Calculated properties

| crystal | symmetry | functional | result |
|---|---|---|---|
| Fr₂Ag₄Cu₂TeS₃ | Cm | HSE06 hybrid DFT | cell volume (24 atoms) 835.6 Å³; volume per atom 34.82 Å³ |
| ordered In₀.₅Al₀.₅Te | I4/mcm | DFT (PBEsol) | cell volume V (16 atoms) 462.6 Å³; volume per atom 28.91 Å³ |